## orthorhombic Cu4In (Imma)
r2SCAN results
real part ε_1 of the complex permittivity for 633 nm light: -10
imaginary part of the dielectric function at 633 nm: 6.9

## rhombohedral YCuAu4Zn2 (R-3m)
r2SCAN results
unscreened Drude plasma energy: 6.07 eV
smallest principal value of unscreened ħω_p: 4.25 eV
lowest bulk plasmon energy: 11.51 eV
LSPR quality factor −ε′/ε″ (λ = 633 nm): 1.3
total solar absorptance of an opaque surface: 28 %
daylight transmission at 10 nm thickness: 31 %

## ramsayite (Na2Ti2Si2O9)
HSE06 results
theoretical band gap: 5.09 eV

## orthorhombic Sn3Ge5 (Amm2)
r2SCAN results
lowest zone-centre optic mode frequency (negative when imaginary): 45.44 cm-1